According to r²SCAN, LuRuB2 in Pnma has a principal component of the electric field gradient at the lutetium site of 8.06 ×10²¹ V/m², an EFG asymmetry parameter η at the Lu site of 0.43, a size of the Lu NMR quadrupolar coupling C_Q of 680 MHz, a highest-frequency Lu NQR line of 143 MHz, a principal component of the electric field gradient at the ruthenium site of 5.85 ×10²¹ V/m² and an EFG asymmetry parameter η at the Ru site of 0.87. According to r2SCAN+rVV10, NaAg2PSe4 in I-42m has a m* of holes parallel to the (001) plane of 0.55 m₀ and a hole effective mass along c of 0.54 m₀. At the r²SCAN level, Pr5Ir2O12 in C2/m (remark: 4f moments left out) shows a highest magnetic moment on any atom of 0.61 μB, a spontaneous magnetization of 0.00 T and an energy of the lowest non-ferromagnetic order relative to the ferromagnetic state of -22 meV per magnetic atom. According to r2SCAN shifted to the HSE06 gap, Na3TmSc2Se6 in C2/m has a refractive index n for 589 nm light polarised normal to (001) of 2.45, a refractive index n_b at 589 nm of 2.71 and a refractive index n along [100] at λ = 589 nm of 2.71. At the PBEsol level, a (201)-oriented HoCoSi surface in Pnma (spin-restricted) shows a specific surface energy of 1.65 J m⁻². According to r2SCAN+rVV10, Na3Tl2InI6 in C2/m has a ⟨V_Bader⟩(Na) of 10.4 Å³, a ⟨V_Bader⟩(Tl) of 33.3 Å³, a ⟨V_Bader⟩(In) of 32.4 Å³ and a ⟨V_Bader⟩(I) of 52.7 Å³. At the HSE06 level, electrons trapped by the film itself in a-Si0.3636N0.1818O0.4545 (remark: this method missed its lab check in oxides; a learned potential made the glass; HSE06 spreads holes too much in silica) shows a σ of the vertical level E − E_V over sites, q = -1 → 0 of 1.35 eV and a σ of the vertical level E − E_V over sites, q = -2 → -1 of 0.71 eV. At the r²SCAN level, YMo2SbO9 in C2/c shows an average Y Bader charge of 2.37 e, an average Mo Bader charge of 2.75 e, an average Sb Bader charge of 2.02 e and an average O Bader charge of -1.10 e. At the HSE06 level, Co4P4Se3S in R3 (remark: doubtful) shows a hole effective mass (harmonic mean over directions) of 0.316 m₀. At the r²SCAN level, Mg7Ni2In2 in Immm shows an imaginary part of the interband dielectric function at 3 eV of 12 and an imaginary part of the interband dielectric function at 5 eV of 2.6. At the r2SCAN+rVV10 level, Ba2BiSnTe5 in Cmc21 shows a minimum tin–tellurium bond distance d_min of 2.81 Å, a minimum bismuth–tellurium bond distance d_min of 2.95 Å and a minimum barium–tellurium bond distance d_min of 3.47 Å. According to r2SCAN+rVV10, Ca4SbAsO in I4mm has a G-modulus of 40 GPa and a Young's modulus E of 97 GPa.